Simulation summary

Crystal & Space group & System & Functional & Remark & Result \\
\hline
LaAu$_2$InSn & P4/nmm & - & r2SCAN meta-GGA & - & density 10.5 g/cm3 \\
MgHfN$_2$ & I4$_1$/amd & positive charge carriers (holes) & HSE06 + SOC & - & peak τ-scaled power factor σS²/τ at 300 K 6.5 ×10¹⁰ W/(m K² s); peak τ-scaled power factor σS²/τ at 600 K 24 ×10¹⁰ W/(m K² s); peak τ-scaled power factor σS²/τ at 900 K 50 ×10¹⁰ W/(m K² s) \\
Ba$_4$Nb$_9$HO$_{16}$ & Cmmm & - & r2SCAN meta-GGA & - & density 6.76 g/cm3; energy above the convex hull of competing phases 27 meV per atom; cohesive energy (E$_{coh}$) 6.48 eV atom⁻¹; Fermi-level density of states 0.17 per eV per atom \\
BaAg$_2$As$_2$ & I4/mmm & on the lattice of BaAg2Si2 & PBEsol+D3(BJ) & - & density of electronic states g(E) within roughly 0.2 eV on either side of the Fermi level 0.348 states/eV per atom \\
NaY$_2$TaO$_6$ & R3 & - & r2SCAN meta-GGA & - & theoretical smallest valence-to-conduction band separation at the same k-point 5.07 eV; theoretical energy gap including spin-orbit interaction 4.98 eV \\
K$_2$GaPuBr$_6$ & P2$_1$/c & - & r²SCAN+U & - & onset of opposite-spin states below the top of the valence band 0.35 eV; energy of the other spin channel's band edge above the conduction band minimum 1.67 eV \\
ordered HfSi$_{0.5}$Ge$_{0.5}$O$_4$ & C222 & - & SCAN+rVV10 & doubtful & directional harmonic mean hole mass ⟨1/m$_h$*⟩⁻¹ 4.505 mₑ \\
Pb3ZrTi2O9 & Cm & Al on Ti's site, site 2a at 0.31 0 0.82, in the growth that favours it most & r²SCAN with HSE06 band edges & - & defect formation energy of the +1 charge state for E$_F$ at the valence band edge 1.30 eV; defect formation energy of the -1 charge state for E$_F$ at the valence band edge 1.72 eV \\